{"formula": "Sc3BC3", "sg": "Cmcm", "case": "spin-orbit: if heavy", "xc": "anisotropic Eliashberg theory in r2SCAN", "superconducting temperature by anisotropic Eliashberg theory in r2SCAN, with any correction for spin-orbit coupling [K]": 0.0}